orthorhombic InAsO₄ in Pnma, at 600 K
functional: r²SCAN
lattice heat conductivity: 2.5 W/(m K)
isotopically pure lattice thermal conductivity: 2.5 W/(m K)
κ_lat (grain size 100 nm): 2.0 W/(m K)
lattice heat diffusivity: 0.89 mm²/s
CV/V: 2.80 MJ/(m³ K)
heat-capacity-weighted phonon–phonon linewidth in per cent of frequency: 5.1

tetragonal Co₂NiAl in I4̄m2
functional: r²SCAN
Im ε_inter at ħω = 0.5 eV: 21
Im ε_inter at ħω = 0.75 eV: 16
Im ε_inter at ħω = 1 eV: 9.5
Im ε_inter at ħω = 1.25 eV: 12
Im ε_inter at ħω = 1.5 eV: 16
Im ε_inter at ħω = 2 eV: 16